KVSe2 (C2/c) was studied in DFT (PBEsol), where its unit-cell volume (Z = 4) equals 436.2 Å³ and its volume per atom equals 27.26 Å³. tetragonal TaPO5 (P4/nmm) was studied in DFT (PBEsol), where its unit-cell volume (Z = 2) equals 166.6 Å³ and its volume per atom equals 11.90 Å³. AlTaN2 (P63mc) was studied in r2SCAN meta-GGA, where its volume of the conventional unit cell equals 84.64 Å³ and its number of formula units Z equals 2. Within DFT (PBEsol), monoclinic SrPdIn3Ga (Cm) is found to have a unit cell volume of 546.6 Å³, a number of formula units Z of 4 and a volume per atom of 22.78 Å³. FeO (I-4m2) was studied in r2SCAN meta-GGA, where its cell volume V equals 46.52 Å³ and its number of atoms in the cell equals 4. rhombohedral Mg2Zn3S3Se2 (R3m) was studied in MACE-MPA-0+D3(BJ) (machine-learned potential), where its cell volume V (hexagonal axes) equals 660.9 Å³, its number of formula units Z equals 3 and its volume per atom equals 22.03 Å³. Within r2SCAN meta-GGA, orthorhombic Ti3MoSi4 (Pmmm) is found to have a cell volume of 115.2 Å³ and a number of formula units Z of 1. Within r2SCAN+rVV10, monoclinic Sn2WO7 (P2_1/c) is found to have a cell volume (40 atoms) of 471.2 Å³. trigonal Cu4S3Se (P3m1) was studied in PET-OMAD-S (machine-learned potential), where its unit-cell volume equals 140.0 Å³, its number of formula units Z equals 1 and its volume per atom equals 17.50 Å³. CrTi2O6 (P-31m) was studied in r2SCAN+U+rVV10, where its cell volume (9 atoms) equals 89.10 Å³. rhombohedral Li2MnNb2O5 (R3m) was studied in HSE06 hybrid DFT, where its volume of the conventional unit cell (hexagonal axes) equals 298.5 Å³ and its number of atoms in the cell equals 30. euclase (BeAlSiO4(OH)) was studied in vdW-DF3-opt2, where its unit cell volume (Z = 4) equals 315.4 Å³. triclinic Pd8CdGa3 (P1) was studied in PET-OMat-S (machine-learned potential), where its unit cell volume (Z = 1) equals 187.6 Å³. tetragonal NiZn2Si (I-4m2) was studied in PET-OMat-S (machine-learned potential), where its unit cell volume (8 atoms) equals 104.2 Å³. tetragonal Ni4Cu2InGa (I4/mmm) was studied in PET-OMat-S (machine-learned potential), where its volume of the conventional unit cell equals 200.5 Å³ and its number of formula units Z equals 2. Within r2SCAN meta-GGA, Ag4Hg4V3O12(AsO4) (Pm) is found to have a cell volume (Z = 1) of 397.6 Å³.